formula	space group	system	method	result
tetragonal Ba2Ag2SeSF2	P4mm, no. 99	-	r2SCAN	distance to the convex hull 2 meV/atom; cohesive energy 4.41 eV/atom; density 6.09 g/cm3
monoclinic YGaO3	C2/c, no. 15	-	HSE06	calculated minimum vertical gap between the valence and conduction bands 5.27 eV; calculated electronic band gap E_g with SOC included 5.10 eV
Mg5CuAg6	Immm	-	r2SCAN	N(E_F) 0.28 per eV per atom
C30H22	P-1	-	r2SCAN+rVV10 shifted to the HSE06 gap	n (λ = 589 nm, E at 19° to b) 1.72; refractive index at 589 nm in a direction 43° from the a axis 2.03; RI at 589 nm (37° from the c axis) 2.11
tetragonal Ba3AlO4F	I4/mcm, no. 140	-	r2SCAN+D3(BJ)-ATM	static relative permittivity 20
Y3HgCd3Ga2	P-62m	-	r2SCAN	n(Ga 4s) per atom summed over filled states 1.3; gallium 4s band centre (filled states only, Fermi level at zero) -6.23 eV; n(Ga 4p) per atom summed over filled states 3.0; gallium 4p band centre (filled states only, Fermi level at zero) -1.82 eV
orthorhombic CsOsTaO6	Imma, no. 74	-	r2SCAN	5d-projected local density of states at the Fermi level per eV per osmium atom 1.92; 5d-projected local density of states at the Fermi level per eV per tantalum atom 0.13; 2p-projected local density of states at the Fermi level per eV per oxygen atom 0.37
orthorhombic MnVO4	Imma, no. 74	start: r²SCAN	G0W0@r2SCAN	fundamental gap from single-shot GW on top of r²SCAN 2.04 eV; spin-conserving E_g^dir (G0W0/r²SCAN) 2.13 eV; spin splitting of the conduction band edge (r2SCAN+G0W0) 0.00 eV; exchange splitting of the valence band maximum from G₀W₀ on top of r²SCAN 0.00 eV
tetragonal Ba3Y2O6	I4/mmm, no. 139	point defect Mg(Y), at the chemical potential limit most favorable to the defect	r2SCAN with HSE06 band edges	formation energy E_f of the defect with charge +1 for a Fermi level at the top of the valence band 0.43 eV; formation energy E_f of the defect with charge 0 for a Fermi level at the top of the valence band 0.95 eV; formation energy E_f of the defect with charge -1 for a Fermi level at the top of the valence band 1.86 eV
cubic Mg6ZrS8	Fm-3m, no. 225	-	r2SCAN	average Bader volume per Mg atom 5.7 Å³; average Bader volume per Zr atom 11.9 Å³; average Bader volume per S atom 29.8 Å³
MgCd3O4	P-43m	interstitial H	HSE06	(+1/0) defect level above the top of the valence band 1.80 eV; donor ionization energy (+1/0) 0.03 eV
hexagonal ordered W0.25Mo0.75Se0.5S1.5	P-6m2, no. 187	-	r2SCAN+rVV10	hole effective mass in the ab plane 0.57 m₀; hole effective mass along c 12 m₀
rhombohedral HfNbC2	R-3m, no. 166	-	r2SCAN	bulk elastic modulus 280 GPa
monoclinic CrTiS4	C2/m, no. 12	-	r2SCAN+rVV10	volume per atom 18 Å³/atom
tetragonal Ca2MgAsN	P4/mmm, no. 123	-	r2SCAN	solar-weighted absorptance of an optically thick sample 72 %; VLT (10 nm film) 64 %; spectral width of the hyperbolic regime 0.00 eV; avg. Im ε_inter for λ from 800 to 2500 nm 2.3
orthorhombic ordered Hf0.5Ti0.5Ir	Cmcm, no. 63	-	r2SCAN	principal EFG component V_zz at the Ti site -1.18 ×10²¹ V/m²; asymmetry parameter of the electric field gradient at Ti 0.99